DFT results

| Crystal | Space group | System | Functional | Result |
|---|---|---|---|---|
| antiperovskite Mg₃SbN | - | at a temperature of 300 K | DFT (r2SCAN) | frequency below which heat is carried in 100 nm grains (50%) 118 cm-1; frequency below which heat is carried in 100 nm grains (90%) 295 cm-1 |
| PrSmS₃ | R3̄, rhombohedral | - | r²SCAN+rVV10 | bulk modulus 69 GPa |